First-principles data

| Crystal | Symmetry | Theory | Result |
|---|---|---|---|
| LiSi2BO6 | C2, no. 5 | r2SCAN | unit cell volume (20 atoms) 211.8 Å³ |
| NaCd2AlS4 | I-42m, no. 121 | vdW-DF3-opt2 | unit cell volume (16 atoms) 384.4 Å³; volume per atom 24.03 Å³ |
| NaLuO2 | R-3m | PBEsol | unit cell volume (hexagonal axes) 155.9 Å³; number of formula units Z 3; volume per atom 12.99 Å³ |
| Au2SnSb | R-3m | r²SCAN+rVV10 | unit cell volume (hexagonal axes, 12 atoms) 272.1 Å³ |
| In2BSb3 | P-3m1, no. 164 | revPBE+D3(BJ) | unit cell volume (Z = 1) 137.8 Å³ |
| Cu4CdZnGe2O8 | P1, no. 1 | r2SCAN | unit cell volume 193.3 Å³; number of atoms in the cell 16 |
| Ti5Ru | Cmmm, no. 65 | HSE06 | unit cell volume 194.0 Å³; number of formula units Z 2; volume per atom 16.17 Å³ |
| Zr6TiN6H2 | R-3m, no. 166 | r2SCAN | unit cell volume (hexagonal axes) 499.5 Å³; number of formula units Z 3 |
| Ba2CoCuN | P4/mmm, no. 123 | r2SCAN | unit cell volume (Z = 1) 114.2 Å³; volume per atom 22.84 Å³ |
| antifluorite Rb2S | - | r²SCAN0 | unit cell volume 464.9 Å³; number of formula units Z 4; volume per atom 38.74 Å³ |
| HgMg3S2Te2 | P3m1, no. 156 | PET-OMat-S (machine-learned potential) | unit cell volume (8 atoms) 232.3 Å³ |
| Y2AgGe | Amm2, no. 38 | MS-PBEl | unit cell volume 194.4 Å³; number of formula units Z 2 |
| MoCo2IrSi5 | Cm, no. 8 | PBEsol | unit cell volume (Z = 2) 250.1 Å³ |
| delta-MoN | P6_3mc, no. 186 | PBEsol | unit cell volume 157.1 Å³; number of formula units Z 8; volume per atom 9.821 Å³ |
| CsRbCu4V2S8 | Pm | PET-OMAD-S+D3(BJ) (machine-learned potential) | unit cell volume 331.9 Å³; number of atoms in the cell 16 |
| VS2 | P-3m1 | PBE+D3(BJ) | unit cell volume 48.03 Å³; number of atoms in the cell 3 |